At the PBE+U level, EuBF4Cl (Pmn21) shows a magnetic moment per formula unit of 7.0 μB.
According to r2SCAN, AgBaF5 (P-1) has a magnetic moment per formula unit of 0.00 μB.
According to r2SCAN, TiMo3Sn2 (P4/mmm) has a magnetic moment per formula unit of 0.00 μB.
At the r²SCAN+rVV10 level, Cs4NaCe3Se8 (R-3m) shows a magnetic moment per formula unit of 1.00 μB.
According to r2SCAN, NpO(SO4) (C2/c) has a magnetic moment per formula unit of 3.00 μB.
According to r²SCAN+rVV10, chalcopyrite ZnSiP2 (I-42d) has a magnetic moment per formula unit of 0.00 μB.
At the vdW-DF3-opt2 level, Ga2Te3 (Cc) shows a magnetic moment per formula unit of 0.00 μB.
According to r2SCAN, Ni7Cu (P4/mmm) has a magnetic moment per formula unit of 4.7 μB.